At the GGA-PBEsol level, KO4Cl (P42/nmc, no. 137) shows a volume of the unit cell (Z = 2) of 192.1 Å³ and a volume per atom of 16.01 Å³.
At the GGA-PBEsol level, RbSbTe2 (R-3m) shows a cell volume (hexagonal axes, Z = 3) of 436.0 Å³.
According to r²SCAN, Zr3NbAl2C2 (P3m1, no. 156) has a unit-cell volume of 132.6 Å³, a number of formula units Z of 1 and a volume per atom of 16.57 Å³.
According to r2SCAN+rVV10, NbVO5 (P4/n, no. 85) has a cell volume V of 178.6 Å³ and a number of atoms in the cell of 14.